Calculated properties

Within r2SCAN, Hf3Zr3GaBi2 (space group P-62m) is found to have an interband ε2 (0.5 eV) of 31, an interband ε2 (0.75 eV) of 36, an interband ε2 (1 eV) of 35, an interband ε2 (1.25 eV) of 35, an interband ε2 (1.5 eV) of 29 and an interband ε2 (2 eV) of 24.

Within r2SCAN, BiIn₂MoO₈ (space group No. 65) is found to have an interband ε2 (0.5 eV) of 0.00, an interband ε2 (0.75 eV) of 0.00, an interband ε2 (1 eV) of 0.00, an interband ε2 (1.25 eV) of 0.05, an interband ε2 (1.5 eV) of 0.49 and an interband ε2 (2 eV) of 1.4.

LaNi₈Y₃ (space group No. 160) was studied in r2SCAN, where its interband ε2 (0.5 eV) equals 69, its interband ε2 (0.75 eV) equals 65, its interband ε2 (1 eV) equals 64, its interband ε2 (1.25 eV) equals 41, its interband ε2 (1.5 eV) equals 31 and its interband ε2 (2 eV) equals 26.

Al₅Rh₆Zr (space group No. 65) was studied in r2SCAN, where its interband ε2 (3 eV) equals 14 and its interband ε2 (5 eV) equals 9.1.

Within r2SCAN, MnRuZr₂ (space group No. 225) is found to have an interband ε2 (0.5 eV) of 37, an interband ε2 (0.75 eV) of 38, an interband ε2 (1 eV) of 32, an interband ε2 (1.25 eV) of 22, an interband ε2 (1.5 eV) of 20 and an interband ε2 (2 eV) of 19.

Within r2SCAN, La₃Sn₅ (space group No. 63) is found to have an interband ε2 (0.5 eV) of 52, an interband ε2 (0.75 eV) of 37, an interband ε2 (1 eV) of 33, an interband ε2 (1.25 eV) of 31, an interband ε2 (1.5 eV) of 25 and an interband ε2 (2 eV) of 25.

La₂Pt₃Si₄Ta (space group No. 115) was studied in r2SCAN, where its interband ε2 (3 eV) equals 12 and its interband ε2 (5 eV) equals 9.3.

Within r2SCAN, Co₂Ga₃Rh (space group No. 123) is found to have an interband ε2 (0.5 eV) of 38, an interband ε2 (0.75 eV) of 35, an interband ε2 (1 eV) of 23, an interband ε2 (1.25 eV) of 22, an interband ε2 (1.5 eV) of 18 and an interband ε2 (2 eV) of 18.